Simulation summary

1. strontium orthostannate (P4$_{2}$/ncm), (001) plane strained biaxially by +3.6%: GGA-PBEsol directional harmonic mean hole mass ⟨1/m$_{h}$*⟩⁻¹ 6.034 m_0, strain energy per atom 18.73 meV atom⁻¹, average in-plane stress (σ$_{xx}$ + σ$_{yy}$)/2 (tensile > 0) 5.485 GPa
2. Cs2AgBiCl6 double perovskite (Fm-3m), -2.25% biaxial strain in the (001) plane, other dimensions held: GGA-PBEsol directional harmonic mean hole mass ⟨1/m$_{h}$*⟩⁻¹ 0.348 m_0, strain energy per atom 8.155 meV atom⁻¹, average in-plane stress (σ$_{xx}$ + σ$_{yy}$)/2 (tensile > 0) -1.933 GPa
3. AlBNP (C2/m): r²SCAN+rVV10 directional harmonic mean hole mass ⟨1/m$_{h}$*⟩⁻¹ 0.710 m_0
4. FeC$_{4}$O$_{4}$ (Ibam), [100] axis strained uniaxially by +2%: rev-vdW-DF2 directional harmonic mean hole mass ⟨1/m$_{h}$*⟩⁻¹ 2.440 m_0, strain energy per atom 0.060 meV atom⁻¹, uniaxial tensile stress (negative in compression) 0.354 GPa
5. NaTePO$_{5}$ (P$\bar{1}$): r²SCAN (remark: doubtful) directional harmonic mean hole mass ⟨1/m$_{h}$*⟩⁻¹ 1.157 m_0
6. Ba$_{2}$Sb$_{2}$O$_{5}$ (P2$_{1}$/c): GGA-PBEsol (remark: doubtful) directional harmonic mean hole mass ⟨1/m$_{h}$*⟩⁻¹ 1.542 m_0
7. ordered Ca$_{2}$MgSb$_{1.5}$As$_{0.5}$ (Cm): WC directional harmonic mean hole mass ⟨1/m$_{h}$*⟩⁻¹ 0.347 m_0
8. C$_{6}$H$_{5}$BrN$_{2}$ (P$\bar{1}$), 4 GPa: HSE06+D3 (remark: doubtful) directional harmonic mean hole mass ⟨1/m$_{h}$*⟩⁻¹ 5.123 m_0
9. Be2GeTiP4 (I-4): r²SCAN (remark: doubtful) directional harmonic mean hole mass ⟨1/m$_{h}$*⟩⁻¹ 1.927 m_0
10. ordered PbS$_{0.6}$Te$_{0.4}$ (R$\bar{3}$m): SOGGA directional harmonic mean hole mass ⟨1/m$_{h}$*⟩⁻¹ 0.140 m_0
11. AlGaScN$_{3}$ (P3m1): OFR2 directional harmonic mean hole mass ⟨1/m$_{h}$*⟩⁻¹ 0.676 m_0
12. Mg2Hg2ZnTe5 (I-4m2): r²SCAN directional harmonic mean hole mass ⟨1/m$_{h}$*⟩⁻¹ 0.246 m_0
13. MgCdZnS3 (R3m): r²SCAN directional harmonic mean hole mass ⟨1/m$_{h}$*⟩⁻¹ 0.550 m_0
14. Na2YBiO4 (P2/m): OFR2 directional harmonic mean hole mass ⟨1/m$_{h}$*⟩⁻¹ 1.022 m_0
15. CaPb2TeO6 (C2/m): mBJ directional harmonic mean hole mass ⟨1/m$_{h}$*⟩⁻¹ 1.647 m_0
16. AgIn2AsS2 (I-4m2): SOGGA11 directional harmonic mean hole mass ⟨1/m$_{h}$*⟩⁻¹ 0.268 m_0, shear modulus (VRH average) 17.68 GPa, isotropic Young's modulus in the Voigt–Reuss–Hill (VRH) scheme 46.10 GPa, elastic constant C$_{11}$ 70.40 GPa, elastic constant C$_{12}$ 17.46 GPa